When K2UF6 (space group P-62m) is calculated with GGA-PBEsol, the volume of the conventional unit cell is 136.7 Å³ and the number of formula units Z is 1.

When AgPd (space group Pmmn) is calculated with MS1, the volume of the conventional unit cell is 62.97 Å³ and the number of atoms in the cell is 4.

When Pd₅ScSb (space group P4/mmm) is calculated with PET-MAD-S 1.6 (machine-learned potential), the volume of the conventional unit cell is 120.5 Å³, the number of formula units Z is 1 and the volume per atom is 17.22 Å³.

We ran r2SCAN meta-GGA on Pb₃Si₅ (space group Amm2) and found that its volume of the conventional unit cell is 429.2 Å³ and its number of atoms in the cell is 16.

When Al₅Pd₂Ba (space group Immm) is calculated with GGA-PBEsol, the volume of the conventional unit cell is 310.7 Å³ and the number of atoms in the cell is 16.

When Zn₂Cu₃La₂ (space group C2/m) is calculated with r2SCAN meta-GGA, the volume of the conventional unit cell is 290.2 Å³ and the number of atoms in the cell is 14.

When Pb₃SeO₄I₂ (space group Amm2) is calculated with HSE06 hybrid DFT, the volume of the conventional unit cell is 444.8 Å³ and the number of atoms in the cell is 20.

We ran PET-OMat-S (machine-learned potential) on Ga₅Co₂Ba (space group Immm) and found that its volume of the conventional unit cell (Z = 2) is 306.9 Å³.

When CsCl-type LaHg (space group Pm-3m) is calculated with DFT-LDA, the volume of the conventional unit cell (Z = 1) is 55.48 Å³.

When ordered AgGaSe₁.₅Te₀.₅ (space group P3m1) is calculated with PBE+D3(BJ), the volume of the conventional unit cell (8 atoms) is 185.8 Å³.

We ran r2SCAN meta-GGA on NbLi₃O₄ (space group P4₁22) and found that its volume of the conventional unit cell is 296.6 Å³, its number of atoms in the cell is 32 and its volume per atom is 9.270 Å³.

When SnNa₄S₄ (space group P-42₁c) is calculated with r2SCAN meta-GGA, the volume of the conventional unit cell (18 atoms) is 426.8 Å³.